First-principles data

Formula	Space group	Case	Method	Result
Ba4ZrN4	P-1	-	r²SCAN	elastic constant (C24) 2.4 GPa; elastic constant (C25) 14.3 GPa; elastic constant (C26) 3.1 GPa; elastic constant (C34) -9.0 GPa; elastic constant (C35) 0.5 GPa; elastic constant (C36) 10.3 GPa
Ir8Te5S7	P1	-1.2% biaxial strain in the (001) plane	PBE0-1/3	onset of strong absorption (10 per μm) 2.324 eV; reflectance at 589 nm 40.79 %; refractive index at 589 nm 4.529; extinction coefficient at 589 nm 0.159; refractive index at 193 nm 2.186; extinction coefficient at 193 nm 2.469